{"formula": "Mg2ZnTeO6", "sg": "R3", "xc": "a calculation of effective masses (r2SCAN on HSE06's structure, without spin-orbit coupling)", "average hole effective mass [m_0]": 3.25, "conduction-band density of states effective mass [m_0]": 0.38, "m*_e along the lightest axis [m_0]": 0.36, "effective electron mass m_n* in the direction of largest mass [m_0]": 0.40, "splitting between the lowest and next conduction bands at the conduction band minimum [eV]": 4.44, "hole DOS mass [m_0]": 5.39}
{"formula": "GaHg2LiS4", "sg": "I-42m", "xc": "r2SCAN, averaged at 300 K", "average hole effective mass [m_0]": 0.88}